Calculated properties

| crystal | space group | case | method | result |
|---|---|---|---|---|
| (111)-oriented La3InB surface | Pm-3m, no. 221 | outermost layer a half layer of B, subsurface La3In | r2SCAN meta-GGA | outer atoms move out from slab middle (B) -0.29 Å |
| Lu2NS | P63/mmc | - | DFT-LDA | volume 15.5 Å³/atom |
| HfO2 | Pca21 | H migration by the interstitial mechanism, polar orthorhombic, charge +1 | r2SCAN meta-GGA | migration barrier (along [0 0 1]) 0.82 eV; upper bound on the migration barrier (within the (0 1 0) plane) 0.88 eV; upper bound on the migration barrier (in all three dimensions) 1.48 eV |
| In2Ga2S5Se | C2, no. 5 | neutral missing S atom (site 1 of 3), 30 atoms per supercell, pure elements as reference | r2SCAN meta-GGA | formation energy 1.45 eV |